Computed values

Calculations on tetragonal In2SeCl4 (space group I4/mmm) with DD-r²SCANH yield a calculated lowest direct bandgap of 3.635 eV.
With DFT-r2SCAN, we obtain for hexagonal YRh6Si4 (space group P-6m2) an elastic tensor component C11 of 344 GPa, an elastic tensor component C12 of 136 GPa, an elastic tensor component C13 of 176 GPa, an elastic tensor component C33 of 314 GPa and an elastic tensor component C44 of 113 GPa.
With DFT-r2SCAN, we obtain for orthorhombic BaCu2O3 (space group Cmmm) (at 300 K) a phonon thermal conductivity of 6.6 W/m-K, a phonon thermal conductivity of the isotopically pure crystal of 6.6 W/m-K, a κ_L at 100 nm grain size of 4.5 W/m-K, a lattice thermal diffusivity (D_lat) of 2.8 mm²/s, a C_V of 2.35 MJ/(m³ K) and a specific-heat-weighted anharmonic phonon linewidth in percent of frequency of 2.6.
Calculations on monoclinic Cs2PbCeSe4 (space group P2/m) with r²SCAN with spin–orbit coupling yield a r2SCAN+SOC band gap of 0.44 eV.
Calculations on monoclinic Sc3InGa4O12 (space group C2/m) with DFT-PBEsol yield an enthalpy of formation of -2.52 eV/atom.
Calculations on monoclinic Cu2HgSiTe2S2 (space group C2) with DFT-r2SCAN yield a zz component of the Cu electric-field-gradient tensor in its principal axis system of -2.24 ×10²¹ V/m², a η_Q(Cu) of 0.53, an absolute value of eQV_zz/h at the copper nucleus of 11.9 MHz, a highest NQR transition frequency for Cu of 6.24 MHz, a zz component of the Si electric-field-gradient tensor in its principal axis system of -0.53 ×10²¹ V/m² and a η_Q(Si) of 0.29.
With DFT-r2SCAN, we obtain for rhombohedral ordered Sr0.5Ca0.5F2 (space group R-3m) an rms thermal displacement of Sr atoms parallel to c at 298 K of 0.083 Å, a 298 K rms displacement ⟨u_⊥c²⟩^(1/2) of strontium atoms of 0.079 Å, an rms thermal displacement of Ca atoms parallel to c at 298 K of 0.080 Å, a 298 K rms displacement ⟨u_⊥c²⟩^(1/2) of calcium atoms of 0.089 Å, an rms thermal displacement of F atoms parallel to c at 298 K of 0.098 Å and a 298 K rms displacement ⟨u_⊥c²⟩^(1/2) of fluorine atoms of 0.101 Å.
With r²SCAN+rVV10 with HSE06 band edges, we obtain for interstitial H in PtN2S2 (space group C2/m) (in the growth that favours it most) a defect formation energy at mid-gap of 1.30 eV.
With DFT-r2SCAN, we obtain for hexagonal Sc3Zr3RuBi2 (space group P-62m) a zz component of the Bi electric-field-gradient tensor in its principal axis system of -2.05 ×10²¹ V/m², a η_Q(Bi) of 0.00, an absolute value of eQV_zz/h at the bismuth nucleus of 20.9 MHz and a highest NQR transition frequency for Bi of 3.48 MHz.
Calculations on 1L ZrS3 on a TiTe2 electrode with r²SCAN+rVV10 yield an ideal work of separation (unrelaxed) of 0.272 J/m², an interface distance d of 3.54 Å, a contact work function of 4.91 eV and a sheet-induced vacuum level shift of 0.0103 eV.
With r²SCAN with spin–orbit coupling, we obtain for rhombohedral ordered Hg0.2Cd0.8Te (space group R3m) (remark: The undoped crystal's own electrons and holes change the coefficient by 10 μV/K or more up to 10¹⁸ per cm³ at 600 K and up to 10¹⁹ at 900 K, and the second set's often at heavier doping and lower temperature too. Those values, of which some even have their sign reversed, hang on the gap, and on giving electrons and holes the same relaxation time. r2SCAN usually makes a gap too narrow. HSE06 gives these bands a gap of 0.75 eV) a S (undoped, 300 K) of -508 μV/K, a S (undoped, 600 K) of -277 μV/K and a S (undoped, 900 K) of -197 μV/K.
Calculations on monoclinic Ca5Au6Ga4 (space group Cm) with DFT-r2SCAN yield a calculated band gap with SOC of 0.00 eV.
Calculations on Ta0.6Hf0.4O2.3 glass with r²SCAN+rVV10 (remark: a learned potential made the glass) yield an average Born effective charge of Hf of 5.28 e, an average Born effective charge of O of -2.48 e and an average Born effective charge of Ta of 5.96 e.
With DFT-r2SCAN, we obtain for triclinic GaPO3Se (space group P1) (remark: signs depend on the cell's orientation) an e31 component of the piezoelectric stress tensor of 0.10 C/m², an e32 component of the piezoelectric stress tensor of 0.01 C/m², an e33 component of the piezoelectric stress tensor of -0.36 C/m², an e34 component of the piezoelectric stress tensor of -0.05 C/m², an e35 component of the piezoelectric stress tensor of 0.11 C/m² and an e36 component of the piezoelectric stress tensor of -0.10 C/m².
With DFT-PBEsol, we obtain for orthorhombic TiTaSi2 (space group Pmc21) a bulk resistivity at room temperature of 32.4 μΩ cm.
Calculations on tetragonal Sr2CaPd4Sn3 (space group P-4m2) with DFT-r2SCAN yield a number of electrons in occupied 4d states per Pd atom of 9.5, an occupied Pd 4d band center relative to the Fermi level of -3.12 eV, a number of electrons in occupied 5s states per Sn atom of 1.5, an occupied Sn 5s band center relative to the Fermi level of -7.51 eV, a number of electrons in occupied 5p states per Sn atom of 3.2 and an occupied Sn 5p band center relative to the Fermi level of -2.48 eV.
Calculations on orthorhombic TiGeO4 (space group Cmcm) with DFT-HSE06 yield a calculated min. direct gap of 3.36 eV.
With r²SCAN with HSE06 band edges, we obtain for an Ag_{Zn} center in kesterite Ag2ZnSiSe4 a number of unpaired electrons in the 0 charge state of 1 and a number of unpaired electrons in the -1 charge state of 0.00.
With DFT-r2SCAN, we obtain for Ba8RhAu4 (space group R-3m) (remark: metallic, and in good metals electrons carry most of the heat) a B/G of 2.18, a longitudinal speed of sound of 2.19 km s⁻¹, a shear wave velocity of 1.17 km s⁻¹, an average speed of sound of 1.31 km s⁻¹, a T_Debye of 111 K and a minimum phonon thermal conductivity of 0.20 W/m-K.
With r²SCAN+U, we obtain for Ni2PdF6 (space group P42/mnm) a vibrational Helmholtz free energy at 50 K of 51 meV per atom, a vibrational Helmholtz free energy at 100 K of 49 meV per atom, a vibrational Helmholtz free energy at 200 K of 37 meV per atom, a vibrational Helmholtz free energy at 298 K of 17 meV per atom, a vibrational Helmholtz free energy at 600 K of -83 meV per atom and a vibrational Helmholtz free energy at 1000 K of -274 meV per atom.
Calculations on MgAl2C2(10-11) [P-3m1] with a BaAl2Te4(100) [P4/nbm] overlayer with r²SCAN+rVV10 yield a work of separation per unit area of 0.32 J/m², a d_min (film–substrate) of 2.81 Å and an interfacial dipole energy of -0.09 eV.
With DFT-PBEsol, we obtain for tetragonal ScZrP2 (space group P4/mmm) an atomic volume of 18.0 Å³ per atom.
With r²SCAN+rVV10, we obtain for monoclinic Y6AgTe3Se2 (space group C2/m) a zz component of the Ag electric-field-gradient tensor in its principal axis system of -1.43 ×10²¹ V/m², a η_Q(Ag) of 0.93, a zz component of the Se electric-field-gradient tensor in its principal axis system of 0.23 ×10²¹ V/m² and a η_Q(Se) of 0.27.
With DFT-r2SCAN, we obtain for trigonal La6MnSn2S14 (space group P3) (at 600 K) a cutoff frequency for 50% of the phonon heat transport of 33 cm^-1 and a cutoff frequency for 90% of the phonon heat transport of 63 cm^-1.
Calculations on cubic zinc hexafluorogermanate (space group Fm-3m) (start: r²SCAN, carriers: electrons) with G0W0@r²SCAN, with spin-orbit coupling where it matters, at 300 K yield a DOS mass of electrons m_de from G0W0 quasiparticle bands of 0.48 m_0.
With DFT-HSE06, we obtain for a N_{Se} center in monoclinic Ag2Ga2TeSe3 (space group C2) (site 2b at 0 0.26 0.5) an ε(0/-) − E_v of 0.04 eV and an E_c − ε(0/-) of 1.33 eV.
With DFT-HSE06, we obtain for tetragonal KVCl2F (space group P4/mmm) a calculated E_gap of 3.81 eV.
With RS-DDH, we obtain for an I_{S} center (site 2 of 3) in orthorhombic NaScP2S6 (space group Fdd2) (1 in 24) (remark: doubtful) a calculated largest energy gap near the Fermi level of 1.980 eV.
With r²SCAN shifted to the HSE06 gap, we obtain for rhombohedral ordered Rb0.375K0.625H (space group R-3m) a refractive index extrapolated to infinite wavelength of 1.59, an ε_∞ of 2.53, a n at 589 nm of 1.64, a long-wavelength birefringence of 0.000, a birefringence at a wavelength of 589 nm of 0.000 and an Abbe's number of 17.
With HSE06+D3, we obtain for SrTe2 (space group P63/mmc) a calculated min. direct gap of 1.48 eV and a mass per unit volume of 4.62 g/cm3.
With r²SCAN+rVV10 with HSE06 band edges, we obtain for a Mg_{Ga} center in orthorhombic Sr2GaAlSe5 (space group Cmc21) (in the growth that favours it most) (remark: further charges may be stable) a formation energy E_f of the defect with charge +1 for a Fermi level at the top of the valence band of 1.32 eV, a formation energy E_f of the defect with charge 0 for a Fermi level at the top of the valence band of 1.17 eV and a formation energy E_f of the defect with charge -1 for a Fermi level at the top of the valence band of 1.56 eV.
With r²SCAN+U, we obtain for monoclinic NiFeHfO5 (space group P21/c) an energy relative to the most stable decomposition products of 117 meV per atom.